Computed values

CuPtWO6 (copper platinum tungsten oxide) [Pc]; DFT (r2SCAN); W–O nearest-neighbor distance: 1.86 Å; Cu–O nearest-neighbor distance: 1.93 Å; Pt–O nearest-neighbor distance: 1.95 Å